| Crystal | Symmetry | Functional | Remark | Net moment [μB/formula unit] |
|---|---|---|---|---|
| Fe2Cs2Cl3I3 | Cm | AM05+U | another spin order may be lower | 8.0 |
| scandium nickel gallium germanide Sc3NiGa3Ge2 | P-62m | r2SCAN | - | 0.00 |
| hafnium nitride Hf4N5 | I4/m | r2SCAN | - | 0.00 |
| CoCu4 | P-1 | revPBE | - | 0.00 |
| AgBaBS3 | P-6 | r2SCAN | - | 0.00 |
| sodium copper selenide NaCu3Se2 | P4/nmm | HSE06 | - | 0.00 |
| Ni6Si4P | P21/m | PBE | - | 0.00 |
| Zn6BiIO12 | R-3 | r²SCAN+rVV10 | - | 0.00 |
| molybdenum boride Mo3B2 | P4/mbm | r2SCAN | - | 0.00 |
| Mn-Co compound MnCo7 | Fm-3m | r2SCAN | - | 15.90 |
| Mo4Ti3Li3Si4N16 | P-3m1 | r2SCAN | - | 0.00 |
| Cs3FeNi2F9 | P63/mmc | PBE+U | - | 0.00 |
| uranium oxide U3O8 | P-31m | AM05+U | another spin order may be lower | 2.00 |
| V2WS6 | C2/m | r²SCAN+rVV10 | - | 0.00 |
| NbSiO4 | I41/a | r2SCAN | - | 0.00 |
| lithium silver lead bromide Li3Ag3PbBr8 | R-3m | r²SCAN+rVV10 | - | 0.00 |
| Hf-Ru compound HfRu3 | Pm-3m | r2SCAN | - | 0.00 |
| CsNdO2 | I41/amd | HSE06 | another spin order may be lower | 3.0 |
| barium cadmium telluride BaCdTe2 | Pnma | r²SCAN+rVV10 | - | 0.00 |
| Ta4CoCuAl4 | Amm2 | HSE12 | another spin order may be lower | 2.00 |
| Ba4Cr2NbS9 | P321 | r2SCAN | - | 1.67 |
| Co-Au compound CoAu5 | C2/m | r2SCAN | another spin order may be lower | 2.08 |
| Mg-Co-Ni compound MgCoNi | Cmcm | r2SCAN | - | 2.09 |
| strontium tin sulfide SrSn3S4 | Pm | HSE06 | - | 0.00 |
| kesterite ZnAg2SiSe4 | - | r²SCAN+rVV10 | - | 0.00 |
| Tl3BrF2 | Cmcm | HSEsol | - | 0.00 |
| lithium nickel tungsten oxide Li2NiW2O8 | P-1 | SCAN | other calculations of this phase find no net moment | 2.00 |
| nickel hafnium tantalum oxide Ni2Hf2Ta3O13 | Pm | PBE | - | 0.00 |
| Tl2Ge2S3 | R-3m | r²SCAN+rVV10 | - | 0.00 |
| rhodium silicide RhSi | P63/mmc | r2SCAN | - | 0.00 |
| Fe-Co-Al compound FeCoAl3 | P4mm | r2SCAN | - | 0.13 |
| PtPoTe | P-3m1 | r²SCAN+rVV10 | - | 0.00 |